DFT-r2SCAN gives Ce3Li5S8 (#166) a plasma frequency of 0.19 eV, a rms Fermi velocity of 0.17 ×10⁵ m/s, a resistivity times mean free path of 263 ×10⁻¹⁶ Ω m², a lowest plasma frequency of 0.03 eV, a highest plasma frequency of 0.23 eV and a resistivity times mean free path along best axis of 177 ×10⁻¹⁶ Ω m².
r2SCAN+rVV10 predicts that NbCs2Se2S (#12) has a band centre from the valence band top (filled shells, S 3p) of -3.43 eV.
DFT-r2SCAN predicts that Pt2Pd3Fe4 (#44) has a net magnetic moment of 1.60 μB/atom.
r2SCAN+SOC gives WO3 (#204) (remark: The undoped crystal's own electrons and holes change the coefficient by 10 μV/K or more up to 10¹⁹ per cm³ at 900 K, and the second set's often at heavier doping and lower temperature too. Those values, of which some even have their sign reversed, hang on the gap, and on giving electrons and holes the same relaxation time. r2SCAN usually makes a gap too narrow. HSE06 gives these bands a gap of 1.89 eV) a undoped Seebeck coefficient with scattering by density of states (600 K) of -865 μV/K and a undoped Seebeck coefficient with scattering by density of states (900 K) of -583 μV/K.
DFT-HSE06 gives a defect pair of P on the Te site and P on the Te site in zinc-blende CdTe a binding energy (positive if they attract) (Fermi level at mid-gap) of -0.32 eV and a binding energy (positive if they attract) (Fermi level at the conduction band's bottom) of -0.32 eV.
r2SCAN+rVV10 gives Sr2SbI (#166) a computed least direct gap with spin-orbit coupling of 1.56 eV.
r2SCAN+rVV10 gives AlZrN2 (#141) (with the lattice vectors of NbAlN2) a density of states within about 0.2 eV of the Fermi level of 0.199 states/eV per atom.
r2SCAN+rVV10 predicts that Ti2TeS3 (#6) has a colour CIELAB (L*) of 67, a colour CIELAB (a*) of 1, a colour CIELAB (b*) of 4 and a colour CIELAB (C*) of 4.
DFT-HSE06 gives a defect pair of Ti on the Mg site and a Mg vacancy in rock-salt MgO a binding energy (positive if they attract) (Fermi level at the valence band's top) of 0.27 eV, a binding energy (positive if they attract) (Fermi level at mid-gap) of 1.77 eV, a binding energy (positive if they attract) (Fermi level at the conduction band's bottom) of 0.17 eV and a binding energy (positive if they attract) (between neutral defects) of 8.18 eV.
DFT-r2SCAN predicts that Sn3PdIr2Sc3 (#189) has an interband ε2 (0.5 eV) of 43, an interband ε2 (0.75 eV) of 18, an interband ε2 (1 eV) of 12, an interband ε2 (1.25 eV) of 28, an interband ε2 (1.5 eV) of 24 and an interband ε2 (2 eV) of 17.
DFT-HSE06 gives Eu on Si's site in amorphous SiO2 (remark: this method missed its lab check; a learned potential made the glass; HSE06 spreads holes too much in silica; often inside a band) a standard deviation over sites of the vertical level above valence band (charge -1 to -2) of 0.30 eV.
BLYP gives Ta5Ge3 (I4/mcm) a formation energy of -0.18 eV/atom.
DFT-r2SCAN gives W2Ti (#139) a density of states within about 0.2 eV of the Fermi level of 0.953 states/eV per atom, a mean Fermi velocity of 4.295 10⁵ m/s, a Drude plasma energy (mean over directions) of 6.115 eV, a Drude plasma energy (in the basal plane) of 6.816 eV, a Drude plasma energy (along c) of 4.392 eV and a resistivity times mean free path, ρλ (mean over directions) of 6.996 10⁻¹⁶ Ω m².
HSE06+SOC predicts that positive charge carriers (holes) in Sb2SiTe4 (#166) has a Seebeck coefficient at 300 K (doping 1e+18 per cm³) of 226 μV/K, a Seebeck coefficient at 300 K (doping 1e+19 per cm³) of 168 μV/K, a Seebeck coefficient at 300 K (doping 1e+20 per cm³) of 126 μV/K and a Seebeck coefficient at 300 K (doping 1e+21 per cm³) of 37 μV/K.
DFT-r2SCAN predicts that AuKF5 (#2) has a volume of 16.5 Å³/atom.
DFT-r2SCAN gives AgYOSe (#129) a nearest neighbours (Y–O) of 2.25 Å, a nearest neighbours (Ag–Ag) of 2.79 Å and a nearest neighbours (Ag–Se) of 2.79 Å.